DFT results

HSE06 predicts that rhombohedral Rb4BaBi2 (#160) has a calculated lowest direct bandgap of 0.85 eV.

r2SCAN gives hexagonal SrInAsO (#186) a calculated lowest direct bandgap of 1.42 eV.

PBE predicts that rutile GeO2 has a calculated lowest direct bandgap of 1.23 eV. As measured, it has a band gap of 4.68 eV (rutile).

r²SCANh predicts that monoclinic HgZr2O4F2 (#12) has a calculated lowest direct bandgap of 5.20 eV, a D_calc of 7.12 g cm⁻³ and an energy relative to competing phases of 92 meV/atom.

r²SCAN+rVV10 predicts that tetragonal YAgSe2 (#113) has a calculated lowest direct bandgap of 1.31 eV.

HSE06 gives tetragonal CsKLiGaF6 (#129) a calculated lowest direct bandgap of 8.57 eV.

HSE06 predicts that La(CN2)Cl (P21/m) has a calculated lowest direct bandgap of 5.06 eV.

HSEsol predicts that monoclinic GeCl4 (#14) has a calculated lowest direct bandgap of 5.89 eV, a D_calc of 2.02 g cm⁻³ and an energy relative to competing phases of -331 meV/atom.

r²SCAN+U gives cubic KNiFeF6 (#216) a calculated lowest direct bandgap of 3.86 eV.

r2SCAN gives tetragonal LiMnO2 (#141) a calculated lowest direct bandgap of 1.60 eV.

HSE06 gives PtAu2Cl4 (C2/m) a calculated lowest direct bandgap of 3.31 eV.

r2SCAN gives tetragonal CsMnVS4 (#82) a calculated lowest direct bandgap of 1.17 eV.

r2SCAN gives orthorhombic Na2Li3AuS3 (#39) a calculated lowest direct bandgap of 2.63 eV.

HSE06 predicts that hexagonal AgNbS2 (#194) has a calculated lowest direct bandgap of 1.02 eV.

HSE06 predicts that trigonal Rb3Lu3Te2S4 (#164) has a calculated lowest direct bandgap of 1.90 eV.

HSE06 gives tetragonal Zn2GeSe4 (#82) a calculated lowest direct bandgap of 2.05 eV.

PBE gives NbSe2Cl2 (P-1) a calculated lowest direct bandgap of 1.09 eV.

r2SCAN predicts that Cs2UO2Br4 (C2/m) has a calculated lowest direct bandgap of 2.12 eV.

HSE06 gives hexagonal Ba2TaMoO6 (#187) a calculated lowest direct bandgap of 2.18 eV.

HSE06 predicts that monoclinic Sr3CdTa8O24 (#6) has a calculated lowest direct bandgap of 4.87 eV, a calculated fundamental gap including spin–orbit effects of 4.84 eV, a D_calc of 7.82 g cm⁻³ and an energy relative to competing phases of 9 meV/atom.

HSE06 predicts that orthorhombic BeSb2 (#20) has a calculated lowest direct bandgap of 1.52 eV and a calculated fundamental gap including spin–orbit effects of 0.83 eV.

HSE06 predicts that hexagonal CdHTeF (#173) has a calculated lowest direct bandgap of 2.12 eV.

HSE06 predicts that tetragonal AuReO4 (#88) has a calculated lowest direct bandgap of 2.51 eV.

HSE06 predicts that Na2Se2 (P63/mmc) has a calculated lowest direct bandgap of 1.41 eV.